{"formula": "Cl₃F", "sg": "Cmc2₁", "xc": "r2SCAN+D3(BJ)", "cell volume [Å³]": 385.6, "number of formula units Z": 4}
{"formula": "Ca₄O₅V", "sg": "C2/m", "xc": "r2SCAN+U", "cell volume [Å³]": 258.0, "number of formula units Z": 2}
{"formula": "Al₂Ba₂HgO₆", "sg": "R3̄m", "xc": "SevenNet-0 (machine-learned potential)", "cell volume (hexagonal axes, 33 atoms) [Å³]": 573.9}
{"formula": "C7H9N", "sg": "C2/c", "xc": "r2SCAN+rVV10", "cell volume (68 atoms) [Å³]": 586.2}
{"formula": "Sc2HfGaC", "sg": "P4/mmm", "xc": "GGA-PBEsol", "cell volume (5 atoms) [Å³]": 85.76, "volume per atom [Å³]": 17.15}
{"formula": "N₅Sc₄Y", "sg": "I4/m", "xc": "PET-MAD-S 1.6 (machine-learned potential)", "cell volume (20 atoms) [Å³]": 239.7}
{"formula": "O₁₇Pb₁₅Ti", "sg": "Pmm2", "xc": "r2SCAN+rVV10", "cell volume [Å³]": 615.4, "number of formula units Z": 1}
{"formula": "Br₂CdF₂Rb₂", "sg": "I4/mmm", "xc": "SevenNet-0 (machine-learned potential)", "cell volume [Å³]": 382.2, "number of formula units Z": 2}
{"formula": "B₂BaRh₃", "sg": "P6/mmm", "xc": "r2SCAN+SOC", "cell volume (6 atoms) [Å³]": 84.49}
{"formula": "HfZr3C2", "sg": "P-3m1", "xc": "r²SCAN", "cell volume [Å³]": 205.8, "number of formula units Z": 2, "volume per atom [Å³]": 17.15}
{"formula": "Ba₂O₆SeZn", "sg": "Fm3̄m", "xc": "r²SCAN", "cell volume (40 atoms) [Å³]": 507.3}
{"formula": "Al₂FeO₄ spinel", "xc": "BLYP", "cell volume (56 atoms) [Å³]": 566.2}
{"formula": "Ga₂Sc₃", "sg": "I4/mcm", "xc": "r²SCAN", "cell volume (Z = 16) [Å³]": 1626}
{"formula": "Nb3MoW", "sg": "Cmcm", "xc": "SG4", "cell volume [Å³]": 332.2, "number of atoms in the cell": 20}
{"formula": "bcc Na", "xc": "r²SCAN", "cell volume [Å³]": 75.00, "number of atoms in the cell": 2}
{"formula": "Ge₅P₈Si", "sg": "Pm", "xc": "r²SCAN", "cell volume [Å³]": 318.4, "number of formula units Z": 1}
{"formula": "ordered CsCl₀.₅I₀.₅", "sg": "R3̄m", "xc": "DFT-LDA", "cell volume (hexagonal axes) [Å³]": 534.7, "number of atoms in the cell": 12, "volume per atom [Å³]": 44.55}
{"formula": "FePZr", "sg": "Pnma", "xc": "r²SCAN", "cell volume [Å³]": 174.7, "number of atoms in the cell": 12, "volume per atom [Å³]": 14.56}
{"formula": "HfMnRhFe", "sg": "P-42m", "xc": "GGA-PBEsol", "cell volume (Z = 4) [Å³]": 225.0}
{"formula": "FeGe₃Pr", "sg": "I4mm", "xc": "PET-OMat-S (machine-learned potential)", "cell volume (10 atoms) [Å³]": 188.8}
{"formula": "MoSe₄Sn", "sg": "P3̄m1", "xc": "rev-vdW-DF2", "cell volume [Å³]": 138.6, "number of formula units Z": 1}
{"formula": "Fe₂Ge₂PdPt", "sg": "P4mm", "xc": "GGA-PBEsol", "cell volume [Å³]": 81.85, "number of formula units Z": 1, "volume per atom [Å³]": 13.64}
{"formula": "SeTl₂", "sg": "P3̄m1", "xc": "r2SCAN-L", "cell volume (3 atoms) [Å³]": 102.8, "volume per atom [Å³]": 34.28}
{"formula": "Cs2SrMgF6", "sg": "Pm-3m", "xc": "r2SCAN+rVV10", "cell volume (Z = 4) [Å³]": 712.8}
{"formula": "CsBiGeS4", "sg": "P21/c", "xc": "rev-vdW-DF2", "cell volume (Z = 4) [Å³]": 795.2, "volume per atom [Å³]": 28.40}
{"formula": "Ag₆P₂STe₇", "sg": "Pm", "xc": "GGA-PBEsol", "cell volume [Å³]": 453.2, "number of formula units Z": 1}
{"formula": "BaF₂O₅Ru₂", "sg": "C2", "xc": "r²SCAN", "cell volume (Z = 2) [Å³]": 275.6}
{"formula": "Ti4AuZnN2", "sg": "P-6m2", "xc": "r²SCAN", "cell volume [Å³]": 105.4, "number of atoms in the cell": 8}
{"formula": "MnO", "sg": "Cmc2₁", "xc": "r2SCAN+U", "cell volume [Å³]": 528.4, "number of atoms in the cell": 40}
{"formula": "SiSn₂", "sg": "P3̄", "xc": "r²SCAN", "cell volume (Z = 24) [Å³]": 2147}
{"formula": "Co₂NiRuSi₈", "sg": "P4/mmm", "xc": "SevenNet-l3i5 (machine-learned potential)", "cell volume [Å³]": 161.6, "number of atoms in the cell": 12, "volume per atom [Å³]": 13.46}
{"formula": "cubic SrTiO3", "sg": "Pm-3m", "xc": "vdW-DF-cx", "cell volume (Z = 1) [Å³]": 59.30}